## Rh4NbZr5 (#123)
r2SCAN results
convex hull distance ΔE_hull: 56 meV atom⁻¹
cohesive energy: 6.31 eV atom⁻¹
D(EF): 0.78 per eV per atom
Sommerfeld parameter γ from the bare DOS at EF: 18.4 mJ/(mol K²)
mass per unit volume: 8.79 g/cm^3

## Cu4Sr2Sb3As (#115)
r2SCAN results
convex hull distance ΔE_hull: 16 meV atom⁻¹
cohesive energy: 3.49 eV atom⁻¹
D(EF): 0.31 per eV per atom
Sommerfeld parameter γ from the bare DOS at EF: 7.3 mJ/(mol K²)
mass per unit volume: 6.73 g/cm^3
formation energy E_f calculated with spin–orbit coupling (SOC): -0.518 eV atom⁻¹

## Zr3CN2 (#71)
r2SCAN results
convex hull distance ΔE_hull: 0.0 meV atom⁻¹
cohesive energy: 7.39 eV atom⁻¹
D(EF): 0.28 per eV per atom
Sommerfeld parameter γ from the bare DOS at EF: 4.02 mJ/(mol K²)
mass per unit volume: 7.00 g/cm^3

## AlGaBa3Ge2 (#44)
r2SCAN results
convex hull distance ΔE_hull: 0.0 meV atom⁻¹
cohesive energy: 3.54 eV atom⁻¹
D(EF): 0.35 per eV per atom
Sommerfeld parameter γ from the bare DOS at EF: 5.81 mJ/(mol K²)
mass per unit volume: 4.90 g/cm^3

## SnGa8In3 (#156)
r2SCAN results
convex hull distance ΔE_hull: 141 meV atom⁻¹
cohesive energy: 2.62 eV atom⁻¹
D(EF): 0.38 per eV per atom
Sommerfeld parameter γ from the bare DOS at EF: 10.7 mJ/(mol K²)
mass per unit volume: 6.72 g/cm^3
formation energy E_f calculated with spin–orbit coupling (SOC): 0.143 eV atom⁻¹

## CaNi2Ga5 (Immm)
r2SCAN results
convex hull distance ΔE_hull: 43 meV atom⁻¹
cohesive energy: 3.65 eV atom⁻¹
D(EF): 0.26 per eV per atom
Sommerfeld parameter γ from the bare DOS at EF: 4.96 mJ/(mol K²)
mass per unit volume: 6.40 g/cm^3

## Al2Au4Ca3 (#12)
r2SCAN results
convex hull distance ΔE_hull: 6 meV atom⁻¹
cohesive energy: 3.78 eV atom⁻¹
D(EF): 0.50 per eV per atom
Sommerfeld parameter γ from the bare DOS at EF: 10.62 mJ/(mol K²)
mass per unit volume: 8.02 g/cm^3
formation energy E_f calculated with spin–orbit coupling (SOC): -0.790 eV atom⁻¹

## TaSbSe4 (#12)
r²SCAN+rVV10 results
convex hull distance ΔE_hull: 21 meV atom⁻¹
cohesive energy: 4.24 eV atom⁻¹
D(EF): 0.18 per eV per atom
Sommerfeld parameter γ from the bare DOS at EF: 2.52 mJ/(mol K²)
mass per unit volume: 6.69 g/cm^3
formation energy E_f calculated with spin–orbit coupling (SOC): -0.583 eV atom⁻¹

## Pt9MnSb2 (#123)
r2SCAN results
convex hull distance ΔE_hull: 62 meV atom⁻¹
cohesive energy: 5.25 eV atom⁻¹
D(EF): 0.36 per eV per atom
Sommerfeld parameter γ from the bare DOS at EF: 10.1 mJ/(mol K²)
mass per unit volume: 17.66 g/cm^3
formation energy E_f calculated with spin–orbit coupling (SOC): -0.255 eV atom⁻¹

## PuNp3Li2S6 (#12)
r2SCAN results
convex hull distance ΔE_hull: 34 meV atom⁻¹
cohesive energy: 5.06 eV atom⁻¹
D(EF): 0.27 per eV per atom
Sommerfeld parameter γ from the bare DOS at EF: 7.7 mJ/(mol K²)
mass per unit volume: 7.24 g/cm^3
formation energy E_f calculated with spin–orbit coupling (SOC): -1.894 eV atom⁻¹

## RhSc6As2 (#189)
r2SCAN results
convex hull distance ΔE_hull: 21 meV atom⁻¹
cohesive energy: 4.89 eV atom⁻¹
D(EF): 0.50 per eV per atom
Sommerfeld parameter γ from the bare DOS at EF: 10.53 mJ/(mol K²)
mass per unit volume: 4.78 g/cm^3

## Rh3HoB2 (#191)
r2SCAN results
convex hull distance ΔE_hull: 0.0 meV atom⁻¹
D(EF): 0.35 per eV per atom
Sommerfeld parameter γ from the bare DOS at EF: 4.98 mJ/(mol K²)
mass per unit volume: 10.56 g/cm^3

## Mg2Rh4InSn (P4/mmm)
r2SCAN results
convex hull distance ΔE_hull: 0.0 meV atom⁻¹
cohesive energy: 4.52 eV atom⁻¹
D(EF): 0.19 per eV per atom
Sommerfeld parameter γ from the bare DOS at EF: 3.52 mJ/(mol K²)
mass per unit volume: 9.28 g/cm^3
formation energy E_f calculated with spin–orbit coupling (SOC): -0.658 eV atom⁻¹

## AuPd3Hf2 (#99)
r2SCAN results
convex hull distance ΔE_hull: 0.0 meV atom⁻¹
cohesive energy: 5.57 eV atom⁻¹
D(EF): 0.29 per eV per atom
Sommerfeld parameter γ from the bare DOS at EF: 4.08 mJ/(mol K²)
mass per unit volume: 14.07 g/cm^3
formation energy E_f calculated with spin–orbit coupling (SOC): -0.834 eV atom⁻¹

## ZnIr2Y4 (#166)
r2SCAN results
convex hull distance ΔE_hull: 34 meV atom⁻¹
cohesive energy: 5.30 eV atom⁻¹
D(EF): 0.67 per eV per atom
Sommerfeld parameter γ from the bare DOS at EF: 11.13 mJ/(mol K²)
mass per unit volume: 8.30 g/cm^3
formation energy E_f calculated with spin–orbit coupling (SOC): -0.695 eV atom⁻¹

## Fe14CrSi (#65)
r2SCAN results
convex hull distance ΔE_hull: 38 meV atom⁻¹
cohesive energy: 4.62 eV atom⁻¹
D(EF): 0.58 per eV per atom
Sommerfeld parameter γ from the bare DOS at EF: 21.8 mJ/(mol K²)
mass per unit volume: 7.63 g/cm^3

## Al2ZnAg (#166)
r2SCAN results
convex hull distance ΔE_hull: 28 meV atom⁻¹
cohesive energy: 2.88 eV atom⁻¹
D(EF): 0.26 per eV per atom
Sommerfeld parameter γ from the bare DOS at EF: 2.44 mJ/(mol K²)
mass per unit volume: 5.91 g/cm^3

## Ta2RbSe4 (#12)
r²SCAN+rVV10 results
convex hull distance ΔE_hull: 73 meV atom⁻¹
cohesive energy: 5.10 eV atom⁻¹
D(EF): 0.26 per eV per atom
Sommerfeld parameter γ from the bare DOS at EF: 4.27 mJ/(mol K²)
mass per unit volume: 6.95 g/cm^3
formation energy E_f calculated with spin–orbit coupling (SOC): -1.051 eV atom⁻¹

## perovskite-type Rh3LuB
r2SCAN results
convex hull distance ΔE_hull: 0.0 meV atom⁻¹
cohesive energy: 6.22 eV atom⁻¹
D(EF): 0.62 per eV per atom
Sommerfeld parameter γ from the bare DOS at EF: 7.35 mJ/(mol K²)
mass per unit volume: 11.56 g/cm^3

## AlInSr3Si2 (#44)
r2SCAN results
convex hull distance ΔE_hull: 34 meV atom⁻¹
cohesive energy: 3.46 eV atom⁻¹
D(EF): 0.27 per eV per atom
Sommerfeld parameter γ from the bare DOS at EF: 4.41 mJ/(mol K²)
mass per unit volume: 3.77 g/cm^3

## ZnZr2 (#63)
r2SCAN results
convex hull distance ΔE_hull: 57 meV atom⁻¹
cohesive energy: 4.44 eV atom⁻¹
D(EF): 0.73 per eV per atom
Sommerfeld parameter γ from the bare DOS at EF: 5.16 mJ/(mol K²)
mass per unit volume: 6.86 g/cm^3

## RhNi2Ti3 (#123)
r2SCAN results
convex hull distance ΔE_hull: 66 meV atom⁻¹
cohesive energy: 5.29 eV atom⁻¹
D(EF): 0.85 per eV per atom
Sommerfeld parameter γ from the bare DOS at EF: 12.06 mJ/(mol K²)
mass per unit volume: 7.24 g/cm^3

## MgRhAl4 (Pmma)
r2SCAN results
convex hull distance ΔE_hull: 17 meV atom⁻¹
cohesive energy: 4.04 eV atom⁻¹
D(EF): 0.24 per eV per atom
Sommerfeld parameter γ from the bare DOS at EF: 3.42 mJ/(mol K²)
mass per unit volume: 3.80 g/cm^3

## Nb2VIr (P42/mmc)
r2SCAN results
convex hull distance ΔE_hull: 76 meV atom⁻¹
cohesive energy: 6.60 eV atom⁻¹
D(EF): 0.68 per eV per atom
Sommerfeld parameter γ from the bare DOS at EF: 6.40 mJ/(mol K²)
mass per unit volume: 11.13 g/cm^3
formation energy E_f calculated with spin–orbit coupling (SOC): -0.447 eV atom⁻¹